Computed values

Q: What does r2SCAN+U give for the (110) surface of Ba3VO5 (I4/mcm) (ending in 2 O over Ba2V2O4, from the bulk band edges)?
A: The E_vac − E_VBM is 3.48 eV.